DFT results

| Crystal | Symmetry | Case | Functional | Remark | net spin moment [μB per atom] |
|---|---|---|---|---|---|
| Cs$_3$PoF$_8$ | I$\bar{4}$2m | - | r²SCAN | - | 0.1 |
| Sm2Ge2O7 | Fd-3m | - | r²SCAN | 4f moments left out | 0.0 |
| Fe3In | P63/mmc | (10-10) surface, 9.3 Å film | PBEsol | - | 1.7 |
| Hf$_{15}$ReO$_{32}$ | Cm | - | r²SCAN | the magnetic order is undecided | 0.1 |
| Na$_2$CdS$_2$ | P3m1 | - | r2SCAN+rVV10 | - | 0.0 |
| Cu2RuWO6 | P-1 | - | r²SCAN | - | 0.0 |
| Cs$_6$Ti$_7$Te$_{14}$ | R$\bar{3}$ | - | r²SCAN | the magnetic order is undecided | 0.2 |
| Ba4CaTi5O15 | P4/mmm | - | r²SCAN | - | 0.0 |
| CoGa$_3$ | P4$_2$/mnm | - | PBE | - | 0.0 |
| Hg$_8$Cd$_{15}$NbSe$_{16}$S$_8$ | P1 | - | r2SCAN+rVV10 | the magnetic order is undecided | 0.0 |
| ordered V$_3$W$_{0.5}$Mo$_{0.5}$ | P4/mmm | - | r²SCAN | - | 0.0 |
| Fe$_4$Co$_8$Ga$_3$Si | R$\bar{3}$m | - | r²SCAN | - | 1.3 |
| Ba6ZnRu2O12 | C2/m | - | r²SCAN | - | 0.0 |
| VReOF$_5$·4H$_2$O | P2$_1$ | - | r2SCAN+U+rVV10 | - | 0.0 |
| Co$_5$Ni$_6$Al | Pmmm | - | r²SCAN | - | 1.0 |
| CuInS2 | C222 | - | PBE0 | - | 0.0 |
| Co$_2$Pd$_3$Ni | C2/m | - | AM05 | - | 0.9 |
| Ti$_3$V$_2$Mn$_3$ | Immm | - | r²SCAN | - | 0.0 |
| Co$_3$AgAl$_4$ | P3m1 | - | v2-sregTM | - | 0.5 |
| ScFeNi₂C | P4/mmm | - | r²SCAN | - | 0.0 |
| Rb$_3$NiO$_2$ | - | thin film exposing the (100) face, about 9 Å thick, with Cs for the outermost Rb | r²SCAN | - | 0.2 |
| MgBeSb$_4$ | F222 | - | r2SCAN+rVV10 | - | 0.0 |
| TmBi$_2$O$_4$Br | P4/mmm | +0.75% biaxial strain in the (001) plane | v2-sregTM | - | 0.2 |
| Ca$_2$Pb | Pnma | - | r²SCAN | - | 0.0 |
| LiGdBr$_4$ | I4$_1$/a | - | r2SCAN+rVV10 | - | 1.2 |
| Zr$_2$P | P$\bar{6}$2m | - | r²SCAN | - | 0.0 |
| In$_6$TeO$_{12}$ | R$\bar{3}$ | - | r²SCAN | - | 0.0 |
| RuGa$_3$ | P4$_2$/mnm | - | r²SCAN | - | 0.0 |
| Ag$_2$CoSnS$_4$ | I$\bar{4}$ | -1% biaxial strain in the (001) plane | r²SCAN | - | 0.0 |
| ThMn$_2$Co$_3$ | P6/mmm | - | OFR2 | - | 1.3 |
| Li$_4$Ti$_9$O$_{20}$ | I4$_1$/a | - | r2SCAN+U | - | 0.0 |
| Na$_4$Li$_8$Sn$_3$Sb | P6$_3$mc | - | r²SCAN | - | 0.0 |